| Compound | Space group | Functional | Result |
|---|---|---|---|
| O4 Sn3 | Pbam | DFT (PBEsol) | cell volume V (14 atoms) 223.3 Å³ |
| B20 NiSi | P213 | DFT (PBE) | volume of the conventional unit cell 92.28 Å³; number of formula units Z 4 |
| bcc Ta | - | spline MEAM (force field) | unit cell volume 36.71 Å³; number of atoms in the cell 2 |
| Ge7 Pb1 Si1 Sn1 | Cm | AM05 | volume of the unit cell (Z = 2) 516.5 Å³ |
| Al3Rh2 | P-3m1 | AM05 | unit-cell volume 76.65 Å³; number of formula units Z 1 |
| Cd1 Pb1 S1 Te1 | R3m | DFT-LDA | conventional cell volume (hexagonal axes) 363.2 Å³; number of atoms in the cell 12 |
| Au3 B1 H4 K2 | P3 | r2SCAN+rVV10 | cell volume 184.1 Å³; number of atoms in the cell 10; volume per atom 18.41 Å³ |
| F6 Zn1 Zr1 | Fm-3m | DFT (r2SCAN) | unit cell volume (32 atoms) 522.2 Å³ |
| O1 Se2 Sr3 | P-3m1 | TM | conventional cell volume (6 atoms) 152.8 Å³ |
| Al2 Ru1 | I4/mmm | DFT (r2SCAN) | cell volume V 82.31 Å³; number of formula units Z 2; volume per atom 13.72 Å³ |
| Hf6 Ni1 V7 | P63/mmc | DFT (PBE) | conventional cell volume 485.2 Å³; number of formula units Z 2 |
| Pt2 V1 | Cmcm | DFT (PBEsol) | unit cell volume (12 atoms) 170.7 Å³ |
| Hf | Fm-3m | DFT (r2SCAN) | cell volume 90.26 Å³; number of atoms in the cell 4 |
| Al5 As1 N1 P3 | Imm2 | DFT (r2SCAN) | unit cell volume (Z = 2) 367.9 Å³ |
| Cd1 Ra2 Sb2 | Ibam | r2SCAN+rVV10 | unit cell volume 802.6 Å³; number of atoms in the cell 20 |
| Cu3 Ta1 | P63/mmc | SevenNet-0 (machine-learned potential) | cell volume V 104.3 Å³; number of formula units Z 2; volume per atom 13.04 Å³ |
| Ni1 Pt1 Si2 | Pmn21 | PET-OMat-S (machine-learned potential) | cell volume V (8 atoms) 110.6 Å³ |
| Sb2 Se5 Sn2 | P-3m1 | HSE06+D3 | volume of the unit cell (9 atoms) 231.8 Å³; volume per atom 25.76 Å³ |
| MoSi2-type Au2Al | I4/mmm | DFT (PBEsol) | unit cell volume (6 atoms) 96.79 Å³; volume per atom 16.13 Å³ |
| As4 S1 Sc5 | Immm | DFT (r2SCAN) | unit cell volume (20 atoms) 399.2 Å³ |
| As1 Co3 | Pm-3n | DFT (PBEsol) | volume of the conventional unit cell 90.08 Å³; number of formula units Z 2 |
| C15 ZrZn2 | Fd-3m | DFT (r2SCAN) | unit cell volume 398.2 Å³; number of atoms in the cell 24; volume per atom 16.59 Å³ |
| Ce3 N8 Pu1 Sr4 | R-3m | DFT (r2SCAN) | unit cell volume (hexagonal axes) 816.0 Å³; number of formula units Z 3 |
| In2AlGaO6 | Cm | DFT (PBEsol) | unit cell volume 227.1 Å³; number of atoms in the cell 20 |